[DFT (r2SCAN)] MgNb2O4 (Pbcm), (010) surface, ending in half a plane of Mg over 2 O, 2 Nb, 2 O, Mg and 2 O: E_CBM − ESS (lowest unoccupied surface state) = 1.49 eV, isotropic part of the surface stress tensor (positive for tension) = -2.1 N/m
[r2SCAN+U] MgNi2O3 (Immm), (103)-oriented surface, MgNi2O3 termination above MgNi2O3: E_CBM − ESS (lowest unoccupied surface state) = 0.56 eV, isotropic part of the surface stress tensor (positive for tension) = 3.6 N/m
[r2SCAN+rVV10] Al2As4Ba2Mg (C2/m), (001)-oriented surface, Ba termination above As (remark: The ionisation energy lies outside the usual range, so it may be wrong): E_CBM − ESS (lowest unoccupied surface state) = 0.24 eV, isotropic part of the surface stress tensor (positive for tension) = -0.6 N/m